Simulation summary

Heusler Co2FeGa
functional: DFT-r2SCAN
L*: 86
colour parameter a*: -10
b*: 12
chroma in the CIE L*a*b* colour space: 15